First-principles data

r²SCAN predicts that ordered Zn₂In₀.₅Al₂.₅S₆ (No. 1) has a self-trapping energy E_ST of a hole of 0.78 eV and an ε_STH − ε_VBM of 1.86 eV. r2SCAN+rVV10 predicts that Be₇P₃ON₉ (No. 25) has a self-trapping energy E_ST of a hole of 0.07 eV and an ε_STH − ε_VBM of 1.02 eV. r²SCAN gives Cs₆K₃Al₃H₄F₁₄ (No. 71) a self-trapping energy E_ST of a hole of 0.92 eV and an ε_STH − ε_VBM of 2.86 eV.